Computed values

[DFT-LDA] LaHBrI (P-3m1): unit cell volume (8 atoms) = 206.0 Å³
[LAK] BaAl₂SnO₆ (P4/mmm): unit cell volume = 108.8 Å³, number of atoms in the cell = 10
[r²SCAN+rVV10] Cs₂LaTa₆O₃Br₁₅ (P3̄1c): unit-cell volume = 1402 Å³, number of atoms in the cell = 54, volume per atom = 25.97 Å³
[DFT (PBEsol)] rock-salt yttrium monosulfide: unit cell volume (8 atoms) = 162.4 Å³
[DFT (PBEsol)] TaNb₅AsP₅ (Imm2): conventional cell volume = 379.3 Å³, number of atoms in the cell = 24
[DFT (r2SCAN)] ZrFe5Ge (P4/nmm): cell volume V (56 atoms) = 778.4 Å³
[DFT (r2SCAN)] silicon carbide (Cmc2₁): unit cell volume = 584.6 Å³, number of atoms in the cell = 56, volume per atom = 10.44 Å³
[MACE-MPA-0 (machine-learned potential)] Mg2AlBiO6 (R3): unit cell volume (hexagonal axes, Z = 3) = 332.4 Å³, volume per atom = 11.08 Å³
[BLYP+D3(BJ)] SeO₂Cl₂ (Fdd2) (remark: doubtful: it relaxed to a cell whose proportions differ from the given one's by over 8%): unit-cell volume = 864.8 Å³, number of atoms in the cell = 40
[DFT (PBEsol)] CaFeSi2 (Cmcm): cell volume = 266.2 Å³, number of atoms in the cell = 16, volume per atom = 16.64 Å³
[PET-MAD-S 1.6 (machine-learned potential)] Ca₄RhGa₃ (Pmm2): volume of the unit cell (Z = 1) = 204.1 Å³
[DFT (r2SCAN)] ZrTiRh₂ (P4/mmm): unit cell volume (4 atoms) = 64.32 Å³
[DFT (r2SCAN)] In4GaAlN6 (Cm): volume of the conventional unit cell (Z = 2) = 332.2 Å³
[PET-OMat-S (machine-learned potential)] CaAu₂Al (Cmcm): cell volume V = 339.9 Å³, number of formula units Z = 4, volume per atom = 21.25 Å³
[PET-OMat-S (machine-learned potential)] Y₅Ga₂N₇ (R3m): unit-cell volume (hexagonal axes, Z = 3) = 696.6 Å³, volume per atom = 16.58 Å³
[r²SCAN-L] K₂Na₂GeO₄ (C2/m): unit-cell volume (18 atoms) = 262.9 Å³